## KLa$_{8}$AlTi$_{3}$Ta$_{8}$O$_{40}$ (No. 2)
DFT-r2SCAN results
largest {hkl} Wulff area fraction: 83 %
flatness of the Wulff construction: 9.83
Wulff shape elongation: 1.13

## TlGd4Al3Ta2O16 (Cc)
r2SCAN+rVV10 results
largest {hkl} Wulff area fraction: 67 %